Task: estimate the SevenNet-l3i5 (machine-learned potential) result for La2Mn2O7 in Fd-3m.
Answer: unit-cell volume 1123 Å³, number of atoms in the cell 88 and volume per atom 12.76 Å³

Task: estimate the r2SCAN meta-GGA result for Cd3ZnSSe3 in Amm2, No. 38.
Answer: unit-cell volume (16 atoms) 419.7 Å³

Task: estimate the r2SCAN meta-GGA result for Cs2WO2Cl2F2 in Imm2, No. 44.
Answer: unit-cell volume 427.3 Å³ and number of formula units Z 2

Q: What does r2SCAN+U give for Na2Li3Fe5O10 in Pm, No. 6?
A: The unit-cell volume is 784.8 Å³ and the number of formula units Z is 4.

Task: estimate the r2SCAN+D3(BJ) result for C6H15N3O7 in P21, No. 4.
Answer: unit-cell volume 519.8 Å³, number of formula units Z 2 and volume per atom 8.384 Å³

Task: estimate the HSE06 hybrid DFT result for Y6SbAs3Se2 in C2, No. 5.
Answer: unit-cell volume (Z = 2) 601.9 Å³

Q: What does r2SCAN meta-GGA give for K13Fe4O17 in P-1, No. 2?
A: The unit-cell volume (Z = 1) is 595.3 Å³.

Task: estimate the r2SCAN meta-GGA result for LaAuSe in P4/nmm, No. 129.
Answer: unit-cell volume (Z = 2) 172.3 Å³ and volume per atom 28.71 Å³

Task: estimate the DFT (PBEsol) result for PdTe in Fm-3m, No. 225.
Answer: unit-cell volume (Z = 4) 166.9 Å³

Q: What does DFT (PBE) give for Cu2ZnSiS4 in Pmn21?
A: The unit-cell volume (16 atoms) is 294.6 Å³.

Task: estimate the r2SCAN meta-GGA result for La3Nb2N6 in I4/mmm, No. 139.
Answer: unit-cell volume 334.8 Å³, number of formula units Z 2 and volume per atom 15.22 Å³

Task: estimate the r2SCAN meta-GGA result for Ba2Ag2NiO2Se2 in I4/mmm, No. 139.
Answer: unit-cell volume 356.9 Å³ and number of formula units Z 2

Q: What does r2SCAN meta-GGA give for Mn4IrTe5 in P63/mmc, No. 194?
A: The unit-cell volume (20 atoms) is 467.4 Å³ and the volume per atom is 23.37 Å³.

Q: What does HSE06 hybrid DFT give for VRh2Cu in Ama2, No. 40?
A: The unit-cell volume is 205.9 Å³ and the number of atoms in the cell is 16.

Q: What does r2SCAN+rVV10 give for Mn2CuBe in P4/nmm?
A: The unit-cell volume (Z = 2) is 94.08 Å³ and the volume per atom is 11.76 Å³.

Q: What does r2SCAN meta-GGA give for LaSc2Zr in R3m?
A: The unit-cell volume (hexagonal axes, Z = 3) is 322.0 Å³.